| compound | symmetry | method | result |
|---|---|---|---|
| La3Rh4Pb13 | Pm-3n | r2SCAN | energy above hull 0.0 meV/atom; cohesive energy 3.95 eV/atom; states at Fermi level 0.37 per eV per atom; unenhanced Sommerfeld coefficient 17.6 mJ/(mol K²); density 11.3 g/cm³; formation energy with spin-orbit coupling -0.440 eV/atom |
| Cs2AgNbSe4 | Fddd | r2SCAN+rVV10 | isochoric heat capacity (50 K) 107.2 J/(mol K); isochoric heat capacity (100 K) 153.6 J/(mol K); isochoric heat capacity (200 K) 183.2 J/(mol K); isochoric heat capacity (298 K) 191.2 J/(mol K); isochoric heat capacity (600 K) 197.6 J/(mol K); isochoric heat capacity (1000 K) 198.4 J/(mol K) |